AcH₂KN₂ in Cm by DFT-r2SCAN -> total spin moment 0.00 μB/formula unit
NpBr4 in I41/amd by optB86b-vdW+U+SOC (remark: another spin order may be lower) -> total spin moment 2.01 μB/formula unit
Hf₃O₈V in P-4m2 by DFT-HSE06 (remark: another spin order may be lower) -> total spin moment 1.00 μB/formula unit
Ni2Pu3B2N3 in I4/mmm by DFT-r2SCAN -> total spin moment 14.86 μB/formula unit
Cl₆InKTiTl in R3 by vdW-DF (remark: another spin order may be lower) -> total spin moment 1.0 μB/formula unit
Bi₃CoO₁₃Ru₃ in Cm by DFT-r2SCAN -> total spin moment 2.06 μB/formula unit
AsCsIn₂Sb in R-3m by r2SCAN+rVV10 -> total spin moment 0.00 μB/formula unit
TlAlTiGeO6 in C2 by DFT-r2SCAN -> total spin moment 0.00 μB/formula unit
La₂P in R-3m by r2SCAN+rVV10 -> total spin moment 0.49 μB/formula unit
AgPRb₂S₄ in Fddd by r2SCAN+rVV10 -> total spin moment 0.00 μB/formula unit
FeNiHgPb in P4mm by DFT-PBEsol (remark: another spin order may be lower) -> total spin moment 2.62 μB/formula unit
Cu₈Ga₃Ti₅ in Pm-3m by DFT-PBEsol -> total spin moment 1.84 μB/formula unit
FePd₃ in I4/mmm by vdW-DF -> total spin moment 4.02 μB/formula unit
Al₂S₄Sr in Fdd2 by DFT-r2SCAN -> total spin moment 0.00 μB/formula unit
Ag3TaTe4 in P-43m by r2SCAN+rVV10 -> total spin moment 0.00 μB/formula unit
Al₄LaNaSi₄ in C2/m by DFT-r2SCAN -> total spin moment 0.00 μB/formula unit